hexagonal As1 Rb2 Sb1 Zn2 (space group P-6m2), on the lattice of K2Zn2AsSb by HSE06 => computed lowest direct band-gap energy E_dir 0.465 eV
orthorhombic LiGaSe2, on the r2SCAN structure by LC-ωPBE => computed E_g 7.83 eV [observed: band gap = 3.34 eV (single crystal, 298 K)]